With DFT (r2SCAN), we obtain for NiPd6Sb in Fm-3m, No. 225 a formation energy from the elements of -0.2 eV/atom.

With HSE06+D3, we obtain for HgCdO2 in C2/m, No. 12 a computed bandgap of 2.1 eV.